DFT results

Rb4RuO4 (C2/m) by r2SCAN -> cell volume 383.1 Å³, number of formula units Z 2
cubic Ca3Pd4Al4 (I-43m) by r2SCAN -> volume of the conventional unit cell (22 atoms) 459.6 Å³
TaMoBeB (Amm2) by r2SCAN -> unit cell volume (8 atoms) 90.80 Å³
trigonal MoHfP2 (P-3m1) by MACE-MPA-0 (machine-learned potential) -> volume of the unit cell (Z = 1) 62.63 Å³, volume per atom 15.66 Å³
luzonite-type In0.25Ga0.75N by r²SCAN+rVV10 -> unit cell volume 98.08 Å³, number of atoms in the cell 8, volume per atom 12.26 Å³
trigonal Rb3Er(PO4)2 (P-3m1) by r2SCAN -> volume of the unit cell 224.7 Å³, number of formula units Z 1
Pd3Si (I4/mcm) by r2SCAN -> unit cell volume (16 atoms) 228.6 Å³, volume per atom 14.29 Å³
ZrTi3O8 (Pmmm) by PET-OMat-S+D3(BJ) (machine-learned potential) -> unit cell volume 133.4 Å³, number of atoms in the cell 12
Ag3Au3O4 (R-3m) by PBEsol -> unit cell volume (hexagonal axes, 30 atoms) 480.1 Å³
rhombohedral Cu4Ni3MoO8 (R-3m) by r2SCAN -> cell volume V (hexagonal axes) 534.2 Å³, number of formula units Z 3, volume per atom 11.13 Å³
tetragonal CaCu2SiP (I4mm) by LDA -> conventional cell volume 147.6 Å³, number of atoms in the cell 10
cubic YScZnNi (F-43m) by LDA -> unit cell volume (16 atoms) 282.2 Å³, volume per atom 17.63 Å³
B2CS (I-42d) by r2SCAN -> volume of the conventional unit cell 141.1 Å³, number of formula units Z 4
monoclinic HfSnS4 (C2/m) by PBE+D3(BJ) -> volume of the unit cell (24 atoms) 534.7 Å³
AgCuZnSnS4 (I-4) by r²SCAN+rVV10 -> conventional cell volume 336.3 Å³, number of formula units Z 2, volume per atom 21.02 Å³
L10 NiPd (P4/mmm) by MEAM (force field) -> volume of the conventional unit cell (Z = 1) 26.24 Å³, volume per atom 13.12 Å³